Task: estimate the r²SCAN+rVV10 result for RbKSiSeS₂ (C2/m, no. 12).
Answer: electron occupation of the 4p subshell per rubidium atom 6.0, centroid of the occupied Rb 4p PDOS (E_VBM = 0) -10.23 eV, electron occupation of the 3p subshell per potassium atom 6.0, centroid of the occupied K 3p PDOS (E_VBM = 0) -13.02 eV, electron occupation of the 3p subshell per silicon atom 2.2 and electron occupation of the 4p subshell per selenium atom 4.9

Task: estimate the MACE-MPA-0 (machine-learned potential) result for Hf6Bi2P (P-62m).
Answer: formation energy -0.48 eV atom⁻¹

Q: What does r²SCAN+rVV10 with HSE06 band edges give for antisite molybdenum on the tellurium sublattice in 2H-molybdenum(IV) telluride (P6₃/mmc, no. 194)?
A: The number of unpaired electrons per defect of charge +1 is 1, the number of unpaired electrons per defect of charge 0 is 2 and the number of unpaired electrons per defect of charge -1 is 1.

Task: estimate the DFT-r2SCAN result for Ca₂Cu₄AsP₃ (P4̄m2, no. 115).
Answer: electron occupation of the 3p subshell per phosphorus atom 4.3 and phosphorus 3p band centre (filled states only, Fermi level at zero) -3.76 eV